First-principles data

| Formula | Space group | Method | Unit cell volume (hexagonal axes, 36 atoms) [Å³] |
|---|---|---|---|
| NbSeBr | R3m | r2SCAN+rVV10 | 852.5 |